First-principles data

We ran HSE06 hybrid DFT on holes in KNaNdO5Ta (P4/nmm, #129) and found that its largest ratio of power factor to scattering time at 300 K is 6.4 ×10¹⁰ W/(m K² s), its largest ratio of power factor to scattering time at 600 K is 12 ×10¹⁰ W/(m K² s) and its largest ratio of power factor to scattering time at 900 K is 19 ×10¹⁰ W/(m K² s). When Hf2Pd9Pt (P4/mmm, #123) is calculated with r2SCAN meta-GGA, the Hf-5d N(EF) per eV per Hf atom is 0.38, the Pd-4d N(EF) per eV per Pd atom is 0.32 and the Pt-5d N(EF) per eV per Pt atom is 1.38. When S12Si3Y4 (R3c, #161) is calculated with HSE06 hybrid DFT, the calculated band gap is 3.06 eV. As measured, it has a band gap of 2.5 eV (trigonal). We ran r2SCAN meta-GGA on Ni5Rh2Zn (Fmmm, #69) and found that its ΔHf is -0.05 eV per atom. When CaGeSe2 (Pm, #6) is calculated with r2SCAN+rVV10, the magnitude of the Ge quadrupole coupling constant is 13.0 MHz and the highest-frequency Ge NQR line is 2.17 MHz. When the (010) surface of Nb2Pd3Se8 (Pbam) is calculated with r2SCAN meta-GGA, the surface energy γ is 0.23 J m-2. When CaGe2Ni2Sc (P-3m1, #164) is calculated with r2SCAN meta-GGA, the mean Bader atomic volume of calcium is 14.2 Å^3, the mean Bader atomic volume of scandium is 10.1 Å^3, the mean Bader atomic volume of nickel is 17.2 Å^3 and the mean Bader atomic volume of germanium is 22.9 Å^3. We ran DFT (PBEsol) on ordered Sn0.125Ge0.75Si0.125 (P3m1, #156) (under 1.5 GPa pressure) and found that its wavenumber of the lowest-lying optical phonon at the Brillouin zone centre (negative if imaginary) is 39.68 cm^-1. When BaSrSi4O4N4 (P1) is calculated with r2SCAN meta-GGA, the elastic stiffness C11 is 255 GPa, the elastic stiffness C12 is 41.1 GPa, the elastic stiffness C13 is 60.2 GPa, the elastic stiffness C22 is 255 GPa, the elastic stiffness C23 is 50.3 GPa and the elastic stiffness C33 is 185 GPa. We ran r2SCAN meta-GGA on Rh5V (Cmmm, #65) and found that its resistivity–mean free path product along the worst axis is 11.3 ×10⁻¹⁶ Ω m². We ran r2SCAN meta-GGA on Sc4Pd3 (R-3m) and found that its unscreened plasma frequency is 3.74 eV, its Fermi-surface rms average of vF is 3.83 ×10⁵ m/s, its bulk resistivity × electron mean free path is 14.2 ×10⁻¹⁶ Ω m², its minimum plasma frequency is 3.58 eV, its highest plasma frequency ωp in any direction is 3.81 eV and its resistivity–mean free path product along the best axis is 13.7 ×10⁻¹⁶ Ω m². When CaP2Zn2 (P-3m1, #164) is calculated with r2SCAN meta-GGA, the K/μ is 1.48, the longitudinal speed of sound is 5.90 km s⁻¹, the shear-wave speed cs is 3.52 km s⁻¹, the Debye sound velocity vD is 3.90 km s⁻¹, the Debye temperature is 435 K and the minimum lattice thermal conductivity κ_min is 1.0 W/m·K. We ran r2SCAN meta-GGA on CuHf2In (P4/mmm, #123) and found that its absorption cross section per unit volume of a small sphere in water from 400 to 700 nm is 18 μm²/μm³ and its absorption cross section per unit volume of a small sphere in water from 700 to 1350 nm is 5.1 μm²/μm³. When CN2O2Y2 (P6_3/mmc, #194) (+0.75% uniaxial deformation along [0001]) is calculated with DFT (PBEsol), the cell volume per atom is 13.7 Å³ per atom. We ran DFT (PBEsol) on CoHf3Sb2Ti3 (P-62m, #189) and found that its elastic constant C33 is 198.3 GPa, its elastic constant C44 is 79.03 GPa, its Poisson's ratio from the Hill-averaged bulk and shear moduli is 0.276, its isotropic aggregate VP is 4.809 km s⁻¹, its polycrystalline shear wave velocity is 2.674 km s⁻¹ and its θD from elastic constants is 335.0 K. When Ca5P12Rh19 (P-62m, #189) is calculated with r2SCAN meta-GGA, the shear modulus G is 71.7 GPa, the Young's modulus of elasticity is 190 GPa, the Poisson's ratio (μ) is 0.33, the mass per unit volume is 7.83 g/cm3, the hydrostatic bulk modulus is 184 GPa and the universal elastic anisotropy (AU) is 0.12. When BiCoO6Sr2 (I4/m, #87) is calculated with DFT (PBEsol), the ΔHf is -1.80 eV per atom. When CuWO4 (P-1) (at 300 K) is calculated with r2SCAN meta-GGA, the κL along a in a single 100 nm grain is 3.4 W/m·K, the grain-interior phonon thermal conductivity parallel to b at 100 nm grain size is 4.4 W/m·K and the lattice thermal conductivity along the c axis within a single 100 nm grain is 3.7 W/m·K. When Au2CuAl (P4/mmm) is calculated with r2SCAN meta-GGA, the D(EF) is 0.25 per eV per atom. When ordered BaAgAs0.5P0.5 (P-6m2, #187) is calculated with r2SCAN+rVV10, the energy above hull (E_hull) is 4 meV atom⁻¹, the cohesive energy Ec is 3.82 eV per atom and the mass per unit volume is 6.22 g/cm3. When free carriers (electrons) in zinc orthoarsenate (P2_1/c, #14) is calculated with HSE06 with spin–orbit coupling, the Seebeck coefficient (1e+18 cm⁻³ doping, 900 K) is -507 μV/K, the Seebeck coefficient (1e+19 cm⁻³ doping, 900 K) is -312 μV/K and the Seebeck coefficient (1e+20 cm⁻³ doping, 900 K) is -135 μV/K. We ran r2SCAN+rVV10 on LiIn4Cl5 (I4/m) and found that its nearest-neighbour bond length d(Li–Cl) is 2.48 angstrom and its nearest-neighbour bond length d(In–Cl) is 2.85 angstrom. We ran r2SCAN meta-GGA on Y2ZnAl3 (Fmmm) and found that its bare intraband plasma frequency ħω_p is 4.27 eV, its minimum unscreened plasma energy over polarizations is 4.01 eV, its first (lowest) plasmon energy is 14.24 eV, its solar absorptance at zero transmittance is 46 %, its VLT (10 nm film) is 29 % and its hyperbolic window width is 0.00 eV. When CdCu2Nd2 (Cmmm, #65) is calculated with r2SCAN meta-GGA, the phonon free energy at 50 K is 17 meV atom⁻¹, the phonon free energy at 100 K is 10 meV atom⁻¹, the phonon free energy at 200 K is -20 meV atom⁻¹, the phonon free energy at 298 K is -62 meV atom⁻¹, the phonon free energy at 600 K is -234 meV atom⁻¹ and the phonon free energy at 1000 K is -523 meV atom⁻¹. When (Ta2O5)0.55(ZrO2)0.45 glass is calculated with r2SCAN+rVV10 (remark: a learned potential made the glass), the dens. is 7.08 g/cm3. When F-43m ZnS(100) on I4/mmm Ba4Sb2O(001) is calculated with r2SCAN+rVV10 with HSE06 band edges, the VBO (ZnS − Ba4Sb2O) is -2.00 eV and the CBO (ZnS − Ba4Sb2O) is 0.45 eV. We ran r2SCAN+rVV10 on GeSe4Zn2 (I-42m, #121) and found that its ΔHf is -0.60 eV per atom. When CdCl6CsIr (P312, #149) is calculated with DFT (PBEsol), the mass per unit volume is 3.852 g/cm3, the mean NN distance is 2.489 angstrom, the lattice constant a is 6.522 angstrom, the lattice parameter c is 7.610 angstrom and the average of the 6 shortest interatomic distances from the Cd site is 2.633 angstrom. When AlCrS3 (Cmc21) (at 600 K) is calculated with r2SCAN+rVV10, the phonon frequency below which 50% of the heat is carried for a grain size of 100 nm is 94 cm^-1 and the phonon frequency below which 90% of the heat is carried for a grain size of 100 nm is 181 cm^-1. We ran TM on neutral antisite Se on the Sn sublattice (site 3 of 3) in S2Se6Sn3Ta (P3m1, #156) (periodic cell with 48 atoms) and found that its density of electronic states g(E) within roughly 0.4 eV on either side of the Fermi level is 0.210 states/eV per atom. We ran r2SCAN with spin–orbit coupling on Ag3F8Nb (C222, #21) and found that its r2SCAN-calculated gap including spin-orbit effects is 1.68 eV. We ran r2SCAN meta-GGA on stannite CuInS4Zn2 (110) (I-42m, #121) (outermost layer S, subsurface 2 Zn, from the bulk band edges) and found that its surface ionization energy is 5.59 eV.